orthorhombic gadolinium indium oxide Gd₃InO₆ (Cmc2₁), temp. 600 K by r2SCAN => cubic forces at classical thermal displacements percent of harmonic 24, four phonon percent of heat carrying phonons scattering 12, tunnelling percent of conductivity 24
orthorhombic NiCoGeO₄ (Imma), temp. 300 K by r2SCAN+U => cubic forces at classical thermal displacements percent of harmonic 16, four phonon percent of heat carrying phonons scattering 3, tunnelling percent of conductivity 2
1T-HfS₂, temp. 300 K by r2SCAN+rVV10 => cubic forces at classical thermal displacements percent of harmonic 17, four phonon percent of heat carrying phonons scattering 6, tunnelling percent of conductivity 1
Mg2BN2Br (C2/c), at 600 K by r2SCAN => cubic forces at classical thermal displacements percent of harmonic 21, four phonon percent of heat carrying phonons scattering 27, tunnelling percent of conductivity 19